Calculations on trigonal ordered Mg0.125Zn0.875O (P3m1, trigonal) with r²SCAN shifted to the HSE06 gap yield a long-wavelength refractive index of 1.89, an ε∞ of 3.58, a refractive index n (λ = 589 nm) of 1.96, a long-wavelength birefringence of 0.008, a birefringence Δn at 589 nm of 0.006 and an Abbe number of 12.
With r²SCAN+U shifted to the HSE06 gap, we obtain for monoclinic Ni2Si(P2O7)2 (C2/c, monoclinic) a long-wavelength refractive index of 1.62, an ε∞ of 2.63, a refractive index n (λ = 589 nm) of 1.63, a long-wavelength birefringence of 0.028, a birefringence Δn at 589 nm of 0.029 and an Abbe number of 74.